First-principles data

film of lead(II) oxide (100) on boron phosphide (110)
functional: r2SCAN+rVV10
work of separation: 0.306 J/m²
shortest distance across: 3.40 Å
interface dipole: -0.475 eV

film of AlInP$_2$(100) [zincblende (110)] on ScAlN$_2$(110) [wurtzite (10-10)]
functional: r2SCAN+rVV10
work of separation: 1.40 J/m²
shortest distance across: 1.76 Å
interface dipole: 2.22 eV

bilayer Nb2PtS6
functional: r2SCAN+rVV10
remark: this method failed a lab check: work of separation
work of separation: 0.351 J/m²

platinum(001)/rock salt-type potassium bromide (110) interface
functional: r2SCAN+rVV10
remark: this method failed a lab check: a work of adhesion's change between two substrates
work of separation: 0.690 J/m²
work of adhesion (at most twice the metal's surface energy): 0.693 J/m²
contact angle: 136 degrees